monoclinic PdRhBa5 [No. 15]
functional: DFT (r2SCAN)
principal EFG component V_zz at the Rh site: -7.44 ×10²¹ V/m²
quadrupole asymmetry parameter for rhodium: 0.63
principal EFG component V_zz at the Pd site: -9.12 ×10²¹ V/m²
quadrupole asymmetry parameter for palladium: 0.40
absolute value of eQV_zz/h at the palladium nucleus: 146 MHz
frequency of the uppermost Pd NQR line: 42.4 MHz